| crystal | theory | specific interface energy γ_i [J m⁻²] |
|---|---|---|
| HfW₂/InGaAs₂ (110) stack | r2SCAN | 0.63 |
| Al/SiGe (110) stack | r2SCAN | 0.972 |
| Sc₅Si₃/Si (111) stack, with Sr segregated at the interface | r2SCAN | 0.63 |
| NiSi₂/ZnSe (001) stack | r2SCAN | 0.49 |
| RhGa/4H-SiC (0001̄) stack | r2SCAN | 1.48 |
| Zr2Ga on 4H-SiC(000-1) | r2SCAN | 1.03 |
| Ti₂AlC/O-terminated diamond (001) stack | r2SCAN | -7.11 |
| Ti₂AlN/BeTe (110) stack | r2SCAN | -0.0878 |
| Er₃Si₅/InP (001) stack | r2SCAN | 0.03 |
| TaV₂/Si (110) stack | r2SCAN | -0.04 |
| Sm/CdTe (001) stack | r2SCAN | -2.06 |
| V3Sb on Si(111) | r2SCAN | 0.68 |
| TiIr on c-BN(110) | r2SCAN | 2.87 |
| Be5Au on Ge(111) | r2SCAN | 0.33 |
| Pd₂Ge/Si (111) stack | r2SCAN | -0.19 |
| NbS/SiGe (001) stack | r2SCAN | 0.55 |
| ScNi/3C-SiC (110) stack | r2SCAN | 0.75 |
| IrSn2 on GaN(000-1) | r2SCAN | 1.75 |
| Zr₂Ga/ZnO (0001̄) stack | r2SCAN | -6.06 |
| Fe₃Si/4H-SiC (0001) stack | r2SCAN | 2.61 |
| Y₃Ge₅/H-terminated diamond (111) stack | r2SCAN | 0.53 |
| WSi₂/Si (110) stack, with Ga segregated at the interface | r2SCAN | 1.58 |
| NiSb₂/GaN (101̄0) stack | r2SCAN | 1.59 |
| HfC/ZnO (101̄0) stack | r2SCAN | -1.55 |
| α-FeSi₂/CdSe (0001) stack | r2SCAN | 1.59 |
| ZrCr₂/GaN (0001̄) stack | r2SCAN | -0.24 |
| RhSi/Si (001) stack | r2SCAN | 1.37 |
| WSi₂/Ge (001) stack | r2SCAN | 2.22 |
| TiAl/AlSb (001) stack | r2SCAN | 0.98 |
| Ti₂N/CdTe (001) stack | r2SCAN | 1.42 |
| ScAl₃/InGaP₂ (001) stack | r2SCAN | 0.39 |
| TiSi₂/ZnTe (110) stack | r2SCAN | 1.39 |